First-principles data

crystal  space group  theory  result
beryllium magnesium cadmium selenide Be3Mg2CdSe6  C2, no. 5  GGA-PBEsol  volume of the conventional unit cell 514.0 Å³; number of formula units Z 2
rubidium manganese vanadium oxide Rb2MnV2O7  P42/mnm, no. 136  r2SCAN+U  volume of the conventional unit cell 874.1 Å³; number of atoms in the cell 48
Zr3S4Te2  P3m1  vdW-DF3-opt2  volume of the conventional unit cell (9 atoms) 223.5 Å³
AsB4P3  P3m1, no. 156  r²SCAN  volume of the conventional unit cell 97.20 Å³; number of atoms in the cell 8
rubidium sodium manganese iodide RbNa2MnI6  P1, no. 1  r2SCAN+U+rVV10  volume of the conventional unit cell (Z = 1) 389.4 Å³; volume per atom 38.94 Å³
WMo3 intermetallic  Cmmm, no. 65  PET-MAD-S 1.6 (machine-learned potential)  volume of the conventional unit cell 126.9 Å³; number of formula units Z 2
cobalt gold indium antimonide CoAuInSb  Pmn21, no. 31  PET-OMat-S (machine-learned potential)  volume of the conventional unit cell (8 atoms) 162.0 Å³
cesium calcium cadmium phosphide Cs2CaCdP2  P-4m2, no. 115  r²SCAN  volume of the conventional unit cell (6 atoms) 191.7 Å³; volume per atom 31.95 Å³
cuprite-type Ag2O  Pn-3m  r²SCAN  volume of the conventional unit cell (Z = 2) 107.6 Å³
copper chromium manganese fluoride Cu6CrMn2F18  P-3m1, no. 164  PBE+U  volume of the conventional unit cell (27 atoms) 340.5 Å³; volume per atom 12.61 Å³
silver mercury oxide Ag2HgO2  P41212, no. 92  r2SCAN+rVV10  volume of the conventional unit cell 313.2 Å³; number of formula units Z 4; volume per atom 15.66 Å³
ordered GaSe0.75S0.25  P3m1, no. 156  PET-OMAD-S+D3(BJ) (machine-learned potential)  volume of the conventional unit cell (8 atoms) 177.1 Å³; volume per atom 22.14 Å³
AsBrCl5MgRb  P1, no. 1  BEEF-vdW  volume of the conventional unit cell (9 atoms) 285.0 Å³
BaGaLiMgN4Si  I-4, no. 82  r2SCAN+rVV10  volume of the conventional unit cell (Z = 8) 897.1 Å³
S2SeY2  Immm, no. 71  optB88-vdW  volume of the conventional unit cell (Z = 2) 275.1 Å³
C5H4N2O3Te2  P-1, no. 2  HSE06+D3  volume of the conventional unit cell (Z = 2) 454.5 Å³
rhombohedral tungsten(IV) sulfide  -  rev-vdW-DF2  volume of the conventional unit cell (hexagonal axes) 161.8 Å³; number of formula units Z 3
Ag2CsMn6Te8Tl  Pmc21, no. 26  r2SCAN+rVV10  volume of the conventional unit cell 1181 Å³; number of atoms in the cell 36; volume per atom 32.81 Å³
Fe2AlO6  P321  r²SCAN  volume of the conventional unit cell 239.8 Å³; number of formula units Z 3; volume per atom 8.880 Å³
sodium vanadium arsenide Na2VAs2  Ibam, no. 72  r²SCAN  volume of the conventional unit cell 481.0 Å³; number of formula units Z 4
HgIn7 intermetallic  Fm-3m, no. 225  GGA-PBEsol  volume of the conventional unit cell (Z = 4) 803.7 Å³
yttrium scandium gallium nitride YSc2Ga2N5  I4mm, no. 107  LDA  volume of the conventional unit cell 223.4 Å³; number of atoms in the cell 20
delafossite copper(I) aluminate  R-3m, no. 166  GGA-PBEsol  volume of the conventional unit cell (hexagonal axes, Z = 3) 111.1 Å³
rhenium osmium boride Re4Os5B  P-6m2, no. 187  r²SCAN  volume of the conventional unit cell 135.2 Å³; number of atoms in the cell 10